We ran r²SCAN with HSE06 band edges on Li<sub>i</sub> in monoclinic HfO<sub>2</sub> in P2<sub>1</sub>/c, #14 (in the growth that favours it most) (remark: further charges may be stable) and found that its formation energy for E<sub>F</sub> in the middle of the band gap is -0.41 eV.

We ran r²SCAN+rVV10 with HSE06 band edges on Sb on Ge's site in Ag2GeTeS2 in Imm2 (in the growth that favours it most) and found that its charge-state +1 formation energy (E<sub>F</sub> at the VB maximum) is 0.44 eV, its charge-state 0 formation energy (E<sub>F</sub> at the VB maximum) is 1.00 eV and its charge-state -1 formation energy (E<sub>F</sub> at the VB maximum) is 1.82 eV.

When C<sub>13</sub>H<sub>15</sub>ClN<sub>2</sub>O<sub>4</sub> in P-1, #2 is calculated with r²SCAN+rVV10, the mean atomic volume is 9.2 Å^3/atom.

When CeCs<sub>2</sub>S<sub>2</sub>Br<sub>2</sub> in I4/mmm, #139 is calculated with r²SCAN+rVV10, the V<sub>zz</sub>(Cs) is -1.59 ×10²¹ V/m², the quadrupole asymmetry parameter for cesium is 0.00, the magnitude of e²qQ/h at the Cs site is 0.132 MHz, the highest ν<sub>NQR</sub>(Cs) is 0.028 MHz, the V<sub>zz</sub>(S) is -0.61 ×10²¹ V/m² and the quadrupole asymmetry parameter for sulfur is 0.38.

We ran r²SCAN on Fe<sub>6</sub>MnGe in P-6m2, #187 (remark: elastically unstable) and found that its volumetric mass density is 7.91 g/cm3.

When TiCuGeSi in P4/nmm is calculated with r²SCAN, the modulus of rigidity is 86.2 GPa, the elastic modulus (E) is 212 GPa, the Poisson ratio (ν) is 0.23, the volumetric mass density is 6.16 g/cm3, the incompressibility K is 131 GPa and the universal anisotropy factor A<sub>U</sub> is 0.27.

When ordered Hf<sub>0.5</sub>Zr<sub>0.5</sub>C in P4/mmm, #123 is calculated with r²SCAN, the volumetric mass density is 9.54 g/cm3, the formation energy ΔE<sub>cp</sub> relative to the most competing phases is 5 meV/atom, the cohesive energy is 7.88 eV/atom and the DOS at E<sub>F</sub> is 0.12 per eV per atom.

We ran r²SCAN with HSE06 band edges on the largely disordered BeRe/amorphous Al<sub>2</sub>O<sub>3</sub> interface (remark: a learned potential made the glass; doubtful) and found that its hole injection barrier is 4.347 eV.

We ran r²SCAN on Sn<sub>2</sub>LaCa<sub>3</sub> in Pmc2<sub>1</sub>, #26 and found that its mean combined spin moment of each La atom and the polarization it induces is 0.97 μ_B.

We ran r²SCAN on La2ZnGa3 in Fmmm and found that its number of electrons in occupied 4s states per Ga atom is 1.1, its occupied Ga 4s band centre relative to E<sub>F</sub> is -6.31 eV, its number of electrons in occupied 4p states per Ga atom is 2.4 and its occupied Ga 4p band centre relative to E<sub>F</sub> is -1.94 eV.

When TiNa<sub>2</sub>PoO<sub>6</sub> in R3, #146 is calculated with r²SCAN shifted to the HSE06 gap, the refractive index n (λ → ∞) is 2.08, the optical dielectric constant is 4.32, the index of refraction at 589 nm is 2.20, the birefringence Δn at long wavelengths is 0.257, the birefringence Δn at 589 nm is 0.340 and the reciprocal dispersive power is 9.5.

We ran PBEsol+U on CuMnPdO4 in Imma and found that its largest ω<sub>LO</sub> among the polar modes is 579 1/cm.

We ran r²SCAN on alpha-PbO2-type MgH<sub>2</sub> (started as Pca21) (remark: doubtful) and found that its coefficient of linear expansion at room temperature averaged over the three principal axes is 6.672 10⁻⁶/K and its macroscopic Grüneisen parameter at room temperature is 0.544.

When C<sub>32</sub>H<sub>28</sub>MnO<sub>10</sub> in P-1, #2 is calculated with r²SCAN+rVV10, the B<sub>0</sub> is 20 GPa.

We ran r²SCAN+rVV10 on Tc(0001)/Bi<sub>2</sub>GeTe<sub>4</sub>(0001) and found that its shortest nearest-neighbour distance across the interface is 2.62 angstrom.

When Mn<sub>4</sub>Mg<sub>4</sub>Si<sub>3</sub>Ge in I4mm, #107 (+1.5% uniaxial strain along [110]) is calculated with PBEsol+DMFT (remark: not the ground state; doubtful: the result may owe much to the strain of another method's geometry), the highest long-lived on-site d-electron moment in the paramagnetic (PM) phase is 2.495 μ_B and the largest instantaneous d-electron local moment is 2.944 μ_B.